First-principles data

According to r2SCAN, Rh4Fe3Si [R-3m] has a unit cell volume (hexagonal axes, 24 atoms) of 315.1 Å³ and a volume per atom of 13.13 Å³. At the r2SCAN level, β1-Cu3Al [Fm-3m] shows a unit cell volume (Z = 4) of 193.3 Å³ and a volume per atom of 12.08 Å³. According to r2SCAN+rVV10, SrAg2Rb2Cl6 [C2/m] has a unit cell volume (Z = 2) of 670.3 Å³. According to r2SCAN+D3(BJ), rocksalt silver(I) chloride has a unit cell volume of 166.7 Å³ and a number of formula units Z of 4. At the LAK level, HfZrCN [R3m] shows a unit cell volume (hexagonal axes, 12 atoms) of 150.6 Å³ and a volume per atom of 12.55 Å³. According to GFN1-xTB (tight binding), In3P2As [C222_1] has a unit cell volume of 648.6 Å³ and a number of atoms in the cell of 24. According to PET-OMat-S (machine-learned potential), Al6Ir2CoTi3 [Cmmm] has a unit cell volume of 354.3 Å³, a number of formula units Z of 2 and a volume per atom of 14.76 Å³. At the HSE06 level, Ti3Co2Ge4 [C2/m] shows a unit cell volume of 259.2 Å³, a number of atoms in the cell of 18 and a volume per atom of 14.40 Å³. According to r2SCAN+U, GaFeNiO4 [Imma] has a unit cell volume of 287.6 Å³ and a number of formula units Z of 4. According to rev-vdW-DF2, AgCuCl4 [P21/c] has a unit cell volume of 259.1 Å³ and a number of atoms in the cell of 12. According to PBE, Al2GaBN4 [Ama2] has a unit cell volume (32 atoms) of 306.4 Å³ and a volume per atom of 9.575 Å³. According to r2SCAN, RuSrCs2O6 [Fm-3m] has a unit cell volume (40 atoms) of 669.5 Å³ and a volume per atom of 16.74 Å³.